DFT results

Calculations on nitronium nitrate (N2O5) (P63/mmc) with r2SCAN+rVV10 yield a volume of the conventional unit cell (14 atoms) of 158.2 Å³. With r2SCAN, we obtain for Ga<sub>4</sub>BN<sub>2</sub>As<sub>3</sub> (R3m, rhombohedral) a unit cell volume (hexagonal axes) of 508.7 Å³ and a number of formula units Z of 3. Calculations on Sn<sub>4</sub>SiGeP<sub>8</sub> (Pm, monoclinic) with r2SCAN yield a volume of the conventional unit cell of 361.0 Å³ and a number of formula units Z of 1. With r2SCAN, we obtain for RhSnSbO<sub>6</sub> (P4<sub>2</sub>nm, tetragonal) a unit-cell volume of 206.5 Å³ and a number of formula units Z of 2. Calculations on MgInAlO<sub>4</sub> (magnesium indium aluminum oxide) (R3m, rhombohedral) with MACE-MPA-0 (machine-learned potential) yield a conventional cell volume (hexagonal axes, 21 atoms) of 242.3 Å³. With PBEsol, we obtain for intermetallic Cu<sub>3</sub>Pt (Imm2, orthorhombic) a cell volume (Z = 2) of 99.60 Å³. Calculations on CsCl-type SbIn (Pm-3m) with PBEsol yield a volume of the conventional unit cell of 51.85 Å³ and a number of formula units Z of 1. Calculations on Ge<sub>5</sub>Si<sub>3</sub> (P3m1, trigonal) with Tersoff (force field) yield a unit cell volume (8 atoms) of 172.8 Å³. Calculations on Li<sub>4</sub>Cl<sub>3</sub>Br (Pm-3m, cubic) with PBEsol yield a volume of the conventional unit cell (8 atoms) of 137.5 Å³ and a volume per atom of 17.19 Å³. With revPBE+D3(BJ), we obtain for dhcp aluminum a conventional cell volume (4 atoms) of 61.98 Å³. Calculations on potassium telluride (Cmcm, orthorhombic) with r2SCAN yield a unit-cell volume (12 atoms) of 470.9 Å³ and a volume per atom of 39.24 Å³. With LDA, we obtain for intermetallic Li<sub>2</sub>Pt (P6<sub>3</sub>/mmc, hexagonal) a unit-cell volume (Z = 2) of 74.94 Å³. Calculations on SnBr<sub>3</sub> (tin bromide) (R-3, rhombohedral) with PET-OMAD-S+D3(BJ) (machine-learned potential) yield a conventional cell volume (hexagonal axes, 24 atoms) of 848.6 Å³. With PBE, we obtain for intermetallic CuNi<sub>6</sub>Al (P4/mmm, tetragonal) a unit cell volume of 89.97 Å³, a number of atoms in the cell of 8 and a volume per atom of 11.25 Å³. With PBEsol, we obtain for D03 Fe<sub>3</sub>Ga (Fm-3m, cubic) a unit cell volume (16 atoms) of 184.9 Å³. With r2SCAN, we obtain for ZnAl2Se4 (C2) a unit cell volume of 338.1 Å³, a number of formula units Z of 2 and a volume per atom of 24.15 Å³. Calculations on BST50 (Fm-3m, cubic) with PBE yield a conventional cell volume of 510.6 Å³ and a number of atoms in the cell of 40. Calculations on CsBi<sub>2</sub>F<sub>7</sub> (cesium bismuth fluoride) (P-3m1, trigonal) with r2SCAN yield a cell volume (Z = 1) of 162.1 Å³ and a volume per atom of 16.21 Å³. With PBEsol, we obtain for CaMg<sub>3</sub>P<sub>2</sub>N<sub>6</sub> (P1, triclinic) a unit cell volume (Z = 1) of 138.1 Å³ and a volume per atom of 11.51 Å³. With r2SCAN, we obtain for rock-salt SnTe (Fm-3m) a unit cell volume (Z = 4) of 257.6 Å³. Calculations on GdRh<sub>2</sub>Si<sub>2</sub> (gadolinium rhodium silicide) (I4/mmm, tetragonal) with B3LYP yield a unit cell volume of 169.1 Å³ and a number of atoms in the cell of 10. Calculations on SiGe<sub>5</sub>N<sub>8</sub> (R-3m, rhombohedral) with SevenNet-l3i5 (machine-learned potential) yield a cell volume V (hexagonal axes, 42 atoms) of 417.9 Å³. Calculations on HfFe2Pd9 (P4/mmm) with PET-OMat-S (machine-learned potential) yield a unit cell volume of 182.1 Å³ and a number of formula units Z of 1. Calculations on LaAu2Ge (Cmcm) with PBE yield a volume of the unit cell of 353.8 Å³ and a number of atoms in the cell of 16. With BEEF-vdW, we obtain for intermetallic Fe<sub>5</sub>Pb (P-3m1, trigonal) a volume of the conventional unit cell (6 atoms) of 83.91 Å³. Calculations on ZrPt6Ag (P4/mmm) with PET-OMat-S (machine-learned potential) yield a volume of the unit cell (8 atoms) of 130.2 Å³. With PBEsol, we obtain for BaAu<sub>2</sub>PAs (I4mm, tetragonal) a conventional cell volume of 217.4 Å³, a number of formula units Z of 2 and a volume per atom of 21.74 Å³. Calculations on Mn<sub>2</sub>FeH<sub>5</sub> (manganese iron hydride) (I4mm, tetragonal) with r2SCAN yield a cell volume V (Z = 2) of 119.4 Å³ and a volume per atom of 7.460 Å³. With r2SCAN, we obtain for Ti2PdZn8 (C2/m) a cell volume of 318.6 Å³, a number of atoms in the cell of 22 and a volume per atom of 14.48 Å³. With r2SCAN, we obtain for Ga<sub>5</sub>C<sub>4</sub> (gallium carbide) (P2/m, monoclinic) a unit-cell volume (72 atoms) of 1111 Å³. With PW91, we obtain for Cu<sub>2</sub>InAlO<sub>4</sub> (copper indium aluminum oxide) (P-3m1, trigonal) a cell volume of 97.38 Å³, a number of formula units Z of 1 and a volume per atom of 12.17 Å³. Calculations on Ba2CdP2 (Cmc21) with PBE yield a unit cell volume (20 atoms) of 619.0 Å³.